SrSnBi4 (space group C2/m) by r²SCAN+rVV10 → DOS at E_F 0.34 per eV per atom
DyCoIn₅ (space group #123) by DFT-r2SCAN → DOS at E_F 0.31 per eV per atom
Y₂IrGa (space group #11) by DFT-r2SCAN → imaginary part of the interband dielectric function at 0.5 eV 71, imaginary part of the interband dielectric function at 0.75 eV 46, imaginary part of the interband dielectric function at 1 eV 39, imaginary part of the interband dielectric function at 1.25 eV 26, imaginary part of the interband dielectric function at 1.5 eV 17, imaginary part of the interband dielectric function at 2 eV 15
MgZrZnGa (space group #47) by DFT-r2SCAN → real part of the dielectric function at 633 nm 5.3, ε″(633 nm) 16
Hf₄ZrS₅Se₅ (space group #8), free-standing 2D crystal, 2 layers by optB88-vdW → theoretical minimum direct band gap 0.778 eV
γ-Ba₄Ta₂O₉ (space group #176), Mo atom occupying a Ta lattice site by r²SCAN with HSE06 band edges → luminescence band width at 300 K for capture of a hole by the defect with charge 0 0.66 eV
RbFeBr₃ (space group #15) by r²SCAN+U+rVV10 → magnetic moment 0.00 μ_B/atom
SrAg2CoF8 (space group P1) by r²SCAN+U → E_f -2.31 eV per atom
La₃Cd₂As₆ (space group #12) by DFT-r2SCAN → La 5d orbital occupancy per atom 2.0, La 4f orbital occupancy per atom 0.2, band center ε_4f − E_F of occupied La states -1.77 eV, Cd 4d orbital occupancy per atom 10, band center ε_4d − E_F of occupied Cd states -9.19 eV, As 4s orbital occupancy per atom 1.6
Ca₂ZnMoO₆ (space group #14), free holes by HSE06 + SOC → max. power factor/τ (T = 300 K) 33 ×10¹⁰ W/(m K² s), max. power factor/τ (T = 600 K) 41 ×10¹⁰ W/(m K² s), max. power factor/τ (T = 900 K) 41 ×10¹⁰ W/(m K² s)
TiTa₃C₄ (space group #221) by DFT-r2SCAN → λ_e-ph 0.64, relative contribution of the three lowest phonon branches to λ 28 %, critical temperature for superconductivity 5.2 K, superconducting critical temperature T_c (anisotropic calculation) 5.6 K, McMillan T_c 6.2 K, T_c^AD 6.4 K
Mg₂NbN₃ (space group #15) by G0W0 from r²SCAN (with r²SCAN's spin-orbit coupling added) → theoretical minimum direct band gap (G0W0+SOC) 3.23 eV, theoretical difference between the direct and fundamental band gaps (G0W0+SOC) 0.66 eV